Simulation summary

With DFT-HSE06, we obtain for Mg4SeSTe2 (C2) a unit cell volume of 458.1 Å³, a number of formula units Z of 2 and a volume per atom of 28.63 Å³.

Calculations on FeCo4Ni2Pd (Pm) with DFT-PBEsol yield a volume of the unit cell (Z = 1) of 89.58 Å³.

With r²SCAN+rVV10, we obtain for LaNi2Au3Sb4 (P2_1/m) a unit cell volume of 1679 Å³ and a number of atoms in the cell of 80.

Calculations on Ba4MgIn (P4/mmm) with DFT-PBEsol yield a volume of the unit cell (6 atoms) of 271.4 Å³.

Calculations on NaAlS2 (I4/mcm) with HSEsol yield a unit cell volume (16 atoms) of 309.9 Å³.

Calculations on CuMo3S3 (P6_3/mmc) with DFT-r2SCAN yield a unit cell volume (14 atoms) of 292.7 Å³.

Calculations on cubic Cs2ZrI6 with DFT-PBEsol yield a unit cell volume of 1537 Å³ and a number of atoms in the cell of 36.

Calculations on Cd3Hg3Se5Te (P3m1) with DFT (LDA) yield a cell volume of 345.3 Å³ and a number of formula units Z of 1.

Calculations on Hg2ZnCd3S2Se4 (P1) with SG4 yield a unit cell volume of 314.6 Å³ and a number of atoms in the cell of 12.

Calculations on pseudobrookite CoTi2O5 with r²SCAN+U yield a unit cell volume of 367.4 Å³ and a number of formula units Z of 4.

Calculations on Pt3O8 (R-3) with DFT-PBEsol yield a cell volume (hexagonal axes, 33 atoms) of 348.0 Å³.

Calculations on CaYPt2Cd (C2) with PET-OMAD-S (machine-learned potential) yield a unit cell volume (10 atoms) of 213.1 Å³.

Calculations on LaPdCuGa (R3m) with DFT-PBEsol yield a cell volume V (hexagonal axes) of 235.6 Å³, a number of formula units Z of 3 and a volume per atom of 19.63 Å³.

Calculations on Ba2AuAl6Si4 (R-3m) with DFT-r2SCAN yield a conventional cell volume (hexagonal axes, Z = 3) of 889.2 Å³.

With rev-vdW-DF2, we obtain for Si4CF12 (I23) a unit cell volume of 530.4 Å³ and a number of atoms in the cell of 34.

With HSE06+D3, we obtain for orthorhombic CsPbBr3 (Pnma) a cell volume of 771.2 Å³, a number of formula units Z of 4 and a volume per atom of 38.56 Å³.

With DFT-PBEsol, we obtain for Ni4CuSe8 (F-43m) a unit cell volume of 963.2 Å³ and a number of formula units Z of 4.

With PBE+D3(BJ), we obtain for In4P3As (R3m) a cell volume (hexagonal axes) of 637.1 Å³ and a number of formula units Z of 3.

Calculations on KNa7Pb2O7 (P2_1/c) with DFT-r2SCAN yield a unit cell volume (Z = 4) of 1102 Å³.

With OFR2, we obtain for AuPd4In (Cmmm) a conventional cell volume (12 atoms) of 189.2 Å³.

Calculations on Zn2CdTe3 (Cmc2_1) with bond-order (force field) yield a volume of the unit cell (24 atoms) of 705.7 Å³.

Calculations on Cs3TeF (Pm-3m) with r²SCAN+rVV10 yield a volume of the conventional unit cell (Z = 1) of 192.5 Å³.

Calculations on MgPt2Ga (I4/mmm) with DFT-HSE06 yield a cell volume V of 119.4 Å³, a number of atoms in the cell of 8 and a volume per atom of 14.92 Å³.

With DFT-PBEsol, we obtain for ZrTaSi2O7 (C2) (remark: doubtful: the cells may be in different spin or electronic states, so their differences needn't come from the stated change) a unit cell volume (Z = 2) of 258.9 Å³.

Calculations on B2 TiPd (Pm-3m) with MACE-MPA-0 (machine-learned potential) yield a cell volume (2 atoms) of 32.33 Å³.

With r²SCAN+rVV10, we obtain for CsRbCl2 (Pmma) a unit-cell volume of 254.6 Å³ and a number of atoms in the cell of 8.

With PET-OMat-S (machine-learned potential), we obtain for Ti5Zn2 (C2/m) a unit-cell volume of 227.7 Å³ and a number of atoms in the cell of 14.

Calculations on Cr2CoB2 (P4/mbm) with DFT-r2SCAN yield a unit cell volume (10 atoms) of 89.50 Å³.

With MACE-MPA-0 (machine-learned potential), we obtain for TaNbO5 (P2/m) a unit-cell volume of 180.2 Å³ and a number of formula units Z of 2.

Calculations on Rb2Ra2SO2 (C2/m) with DFT-PBEsol yield a volume of the unit cell of 440.0 Å³ and a number of atoms in the cell of 14.

Calculations on C16H4Cl4N4 (P-1) with r²SCAN+D3(BJ) yield a volume of the conventional unit cell (28 atoms) of 350.4 Å³.

Calculations on YZnAsO (R-3m) with SevenNet-0 (machine-learned potential) yield a cell volume (hexagonal axes, 24 atoms) of 428.0 Å³ and a volume per atom of 17.83 Å³.